Simulation summary

Compound; Symmetry; Functional; Result
LaTaSbO; No. 129; TM; "volume of the unit cell 167.2 Å³; number of atoms in the cell 8"
calcium gold silicide CaAu2Si; No. 63; r2SCAN; unit cell volume (16 atoms) 333.6 Å³
CsSi3P2; No. 38; r2SCAN+rVV10; volume of the unit cell (Z = 12) 1915 Å³
scandium tungsten oxide ScWO4; No. 65; PBEsol; conventional cell volume (Z = 2) 138.8 Å³
Ag4Mn3O8; R32; r2SCAN+U; "conventional cell volume (hexagonal axes) 2176 Å³; number of formula units Z 12"
barium palladium antimonide BaPd2Sb2; No. 123; PET-OMat-S (machine-learned potential); volume of the unit cell (Z = 1) 129.7 Å³
YGe2; P6/mmm; BLYP; "conventional cell volume 70.57 Å³; number of formula units Z 1"
intermetallic Co3PdNi2; No. 38; PET-OMat-S (machine-learned potential); "unit cell volume (Z = 2) 139.9 Å³; volume per atom 11.66 Å³"
K2SiTe5; No. 140; r2SCAN; "unit cell volume (32 atoms) 1112 Å³; volume per atom 34.76 Å³"
Ba2ZrSi2O8; No. 100; SevenNet-0 (machine-learned potential); "unit cell volume 415.6 Å³; number of atoms in the cell 26; volume per atom 15.99 Å³"
BeCd3Se2Te2; No. 25; HSE06; "unit cell volume 228.9 Å³; number of formula units Z 1"
K4AgAuBiSb; No. 8; PET-OMat-S+D3(BJ) (machine-learned potential); "unit cell volume 532.5 Å³; number of formula units Z 2"
InAl2C; P63/mmc; PET-MAD-S 1.6 (machine-learned potential); unit cell volume (Z = 2) 116.7 Å³
NbTe2Cl6; No. 12; r2SCAN+rVV10; volume of the unit cell (36 atoms) 1081 Å³
Li5NbO4; P63/mmc; r2SCAN; "volume of the conventional unit cell (Z = 2) 189.8 Å³; volume per atom 9.490 Å³"
Cs2ScRuO6; Fm-3m; r2SCAN; unit-cell volume (40 atoms) 560.9 Å³